Simulation summary

thorium zirconium oxide ThZr15O32 in P1, No. 1 by PBE0 => unit cell volume 575.0 Å³, number of formula units Z 1
HfTi5N6 in C2/m by PET-MAD-S 1.6 (machine-learned potential) => unit cell volume 238.4 Å³, number of formula units Z 2
intermetallic MnRu2Al in R-3m, No. 166 by DFT-PBEsol => unit cell volume (hexagonal axes, Z = 3) 154.1 Å³, volume per atom 12.84 Å³
Pb3SeTe2 in Pmmn, No. 59 by DFT (r2SCAN) => unit cell volume (Z = 2) 397.0 Å³
ruthenium titanium vanadium oxide RuTiV2O8 in Imm2, No. 44 by r²SCAN+D3(BJ)-ATM => unit cell volume 241.4 Å³, number of atoms in the cell 24
Ca2TiSnSi2O10 in P-1, No. 2 by hybrid DFT (HSE06) => unit cell volume 190.4 Å³, number of atoms in the cell 16
yttrium iron oxide YFe2O4 in P-1, No. 2 by r²SCAN+U => unit cell volume 177.0 Å³, number of atoms in the cell 14
2H delafossite silver cobaltite by DFT-PBE => unit cell volume 89.96 Å³, number of formula units Z 2, volume per atom 11.25 Å³
Cu2CdF8 in I422 by DFT (r2SCAN) => unit cell volume 281.4 Å³, number of atoms in the cell 22
intermetallic Ca2MgRu2 in Immm, No. 71 by DFT (r2SCAN) => unit cell volume (10 atoms) 218.7 Å³
hexagonal lanthanum(III) phosphate by DFT (r2SCAN) => unit cell volume 293.2 Å³, number of atoms in the cell 18
V4CN3 in P2/m, No. 10 by r²SCAN+SOC => unit cell volume (Z = 1) 68.51 Å³
hafnium telluride HfTe in P4/nmm, No. 129 by optPBE-vdW => unit cell volume (Z = 2) 103.1 Å³, volume per atom 25.76 Å³
SnSi2C2 in R3m, No. 160 by rev-vdW-DF2 => unit cell volume (hexagonal axes, 30 atoms) 439.6 Å³
TaVN in P3m1 by RPBE => unit cell volume (3 atoms) 37.02 Å³
Cs2Fe(SO4)F2 in P21/m by r²SCAN+U => unit cell volume 369.4 Å³, number of atoms in the cell 20
hafnium tin carbide MAX phase by DFT (r2SCAN) => unit cell volume 138.6 Å³, number of formula units Z 2
lanthanum nickel boride LaNi3B in Imma, No. 74 by DFT (r2SCAN) => unit cell volume 286.6 Å³, number of formula units Z 4
Ge2TaSe4 in Pbam, No. 55 by r²SCAN+rVV10 => unit cell volume (28 atoms) 706.2 Å³
lanthanum scandium oxide in R-3c, No. 167 by DFT-PBEsol => unit cell volume (hexagonal axes, 30 atoms) 392.2 Å³
intermetallic Mg2YCo2 in I4/mmm, No. 139 by HISS (remark: doubtful: it relaxed to a cell whose proportions differ from the given one's by over 8%) => unit cell volume (10 atoms) 205.4 Å³, volume per atom 20.54 Å³
molybdenum indium gallium oxide Mo2InGaO6 in Pm, No. 6 by DFT-PBEsol => unit cell volume 129.3 Å³, number of formula units Z 1
NaGaS2 in I-42d by DFT (LDA) => unit cell volume 349.7 Å³, number of formula units Z 4
cesium gold sulfide CsAuS in Cmcm, No. 63 by hybrid DFT (HSE06) => unit cell volume (Z = 4) 424.0 Å³